Computed values

formula  space group  theory  result
Cu8Sn  I4/mmm  r2SCAN  Cu 3d partial density of states at the Fermi level per eV per Cu atom 0.094; Sn 5s partial density of states at the Fermi level per eV per Sn atom 0.089; Sn 5p partial density of states at the Fermi level per eV per Sn atom 0.47
Mg2Cu  I4/mcm  r2SCAN  Cu 3d partial density of states at the Fermi level per eV per Cu atom 0.052
MgAg6Zn5  Immm  r2SCAN  Ag 4d partial density of states at the Fermi level per eV per Ag atom 0.030; Zn 3d partial density of states at the Fermi level per eV per Zn atom 0.004
Ba2AgBi3  Pmm2  r²SCAN+rVV10  Ba 5d partial density of states at the Fermi level per eV per Ba atom 0.27; Ag 4d partial density of states at the Fermi level per eV per Ag atom 0.029; Bi 6s partial density of states at the Fermi level per eV per Bi atom 0.034; Bi 6p partial density of states at the Fermi level per eV per Bi atom 0.37
NbCu2Zn  P4/mmm  r2SCAN  Nb 4d partial density of states at the Fermi level per eV per Nb atom 1.25; Cu 3d partial density of states at the Fermi level per eV per Cu atom 0.16; Zn 3d partial density of states at the Fermi level per eV per Zn atom 0.009
IrAuSb4  P2_1/c  r2SCAN  Ir 5d partial density of states at the Fermi level per eV per Ir atom 0.079; Au 5d partial density of states at the Fermi level per eV per Au atom 0.030; Sb 5s partial density of states at the Fermi level per eV per Sb atom 0.014; Sb 5p partial density of states at the Fermi level per eV per Sb atom 0.18
Ba4AsSBr2  P2/m  r²SCAN+rVV10  Ba 5d partial density of states at the Fermi level per eV per Ba atom 0.54; As 4s partial density of states at the Fermi level per eV per As atom 0.00; As 4p partial density of states at the Fermi level per eV per As atom 0.038; S 3p partial density of states at the Fermi level per eV per S atom 0.019; Br 4p partial density of states at the Fermi level per eV per Br atom 0.021
Y2Cu2Sn  P4/mbm  r2SCAN  Y 4d partial density of states at the Fermi level per eV per Y atom 0.77; Cu 3d partial density of states at the Fermi level per eV per Cu atom 0.065; Sn 5s partial density of states at the Fermi level per eV per Sn atom 0.017; Sn 5p partial density of states at the Fermi level per eV per Sn atom 0.32
Hf5CoZn4  P4/mmm  r2SCAN  Hf 5d partial density of states at the Fermi level per eV per Hf atom 0.96; Co 3d partial density of states at the Fermi level per eV per Co atom 0.42; Zn 3d partial density of states at the Fermi level per eV per Zn atom 0.013
Hf3Zn2Al4  C2/m  r2SCAN  Hf 5d partial density of states at the Fermi level per eV per Hf atom 0.55; Zn 3d partial density of states at the Fermi level per eV per Zn atom 0.013; Al 3p partial density of states at the Fermi level per eV per Al atom 0.099
Ta3Nb2Au2  P-1  r2SCAN  Ta 5d partial density of states at the Fermi level per eV per Ta atom 0.85; Nb 4d partial density of states at the Fermi level per eV per Nb atom 0.74; Au 5d partial density of states at the Fermi level per eV per Au atom 0.18
Li2SrCu2As2  R-3m  r2SCAN  Sr 4d partial density of states at the Fermi level per eV per Sr atom 0.26; Cu 3d partial density of states at the Fermi level per eV per Cu atom 0.037; As 4s partial density of states at the Fermi level per eV per As atom 0.002; As 4p partial density of states at the Fermi level per eV per As atom 0.089
YPt2ZnGa2  P-3m1  r2SCAN  Y 4d partial density of states at the Fermi level per eV per Y atom 0.58; Pt 5d partial density of states at the Fermi level per eV per Pt atom 0.24; Zn 3d partial density of states at the Fermi level per eV per Zn atom 0.013; Ga 4s partial density of states at the Fermi level per eV per Ga atom 0.054; Ga 4p partial density of states at the Fermi level per eV per Ga atom 0.44
K5Np3O12  P-62m  r²SCAN+U  Np 6d partial density of states at the Fermi level per eV per Np atom 0.006; Np 5f partial density of states at the Fermi level per eV per Np atom 3.99; O 2p partial density of states at the Fermi level per eV per O atom 0.17
Bi2Ge3Te6  R3m  r²SCAN+rVV10  Bi 6s partial density of states at the Fermi level per eV per Bi atom 0.001; Bi 6p partial density of states at the Fermi level per eV per Bi atom 0.20; Ge 4s partial density of states at the Fermi level per eV per Ge atom 0.012; Ge 4p partial density of states at the Fermi level per eV per Ge atom 0.054; Te 5s partial density of states at the Fermi level per eV per Te atom 0.016; Te 5p partial density of states at the Fermi level per eV per Te atom 0.052
MgRhCuAg  F-43m  r2SCAN  Rh 4d partial density of states at the Fermi level per eV per Rh atom 0.31; Cu 3d partial density of states at the Fermi level per eV per Cu atom 0.11; Ag 4d partial density of states at the Fermi level per eV per Ag atom 0.020
TiV5Ir2  P-4m2  r2SCAN  Ti 3d partial density of states at the Fermi level per eV per Ti atom 0.51; V 3d partial density of states at the Fermi level per eV per V atom 0.61; Ir 5d partial density of states at the Fermi level per eV per Ir atom 0.22
MgPd4Sn2  R-3m  r2SCAN  Pd 4d partial density of states at the Fermi level per eV per Pd atom 0.29; Sn 5s partial density of states at the Fermi level per eV per Sn atom 0.092; Sn 5p partial density of states at the Fermi level per eV per Sn atom 0.57
La2Cu4Ga3Ge  P-4m2  r2SCAN  La 5d partial density of states at the Fermi level per eV per La atom 0.90; La 4f partial density of states at the Fermi level per eV per La atom 0.086; Cu 3d partial density of states at the Fermi level per eV per Cu atom 0.14; Ga 4s partial density of states at the Fermi level per eV per Ga atom 0.044; Ga 4p partial density of states at the Fermi level per eV per Ga atom 0.53; Ge 4s partial density of states at the Fermi level per eV per Ge atom 0.039
Ba8PdAg2Au  P2/m  r2SCAN  Ba 5d partial density of states at the Fermi level per eV per Ba atom 0.85; Pd 4d partial density of states at the Fermi level per eV per Pd atom 0.047; Ag 4d partial density of states at the Fermi level per eV per Ag atom 0.020; Au 5d partial density of states at the Fermi level per eV per Au atom 0.021
BaPd6Al12  R-3m  r2SCAN  Ba 5d partial density of states at the Fermi level per eV per Ba atom 0.33; Pd 4d partial density of states at the Fermi level per eV per Pd atom 0.12; Al 3p partial density of states at the Fermi level per eV per Al atom 0.22
Cr2CoP3  Pm  r2SCAN  Cr 3d partial density of states at the Fermi level per eV per Cr atom 0.74; Co 3d partial density of states at the Fermi level per eV per Co atom 0.61; P 3p partial density of states at the Fermi level per eV per P atom 0.11
PtAu2Zn  P4/mmm  r2SCAN  Pt 5d partial density of states at the Fermi level per eV per Pt atom 0.11; Au 5d partial density of states at the Fermi level per eV per Au atom 0.055; Zn 3d partial density of states at the Fermi level per eV per Zn atom 0.003
UCr5P3  P2_1/m  r2SCAN  U 6d partial density of states at the Fermi level per eV per U atom 0.32; U 5f partial density of states at the Fermi level per eV per U atom 0.87; Cr 3d partial density of states at the Fermi level per eV per Cr atom 0.51; P 3p partial density of states at the Fermi level per eV per P atom 0.070